Calculated properties

HfZrS2Se2 (C2/m); r2SCAN+D3(BJ); unit cell volume: 578.6 Å³; number of formula units Z: 4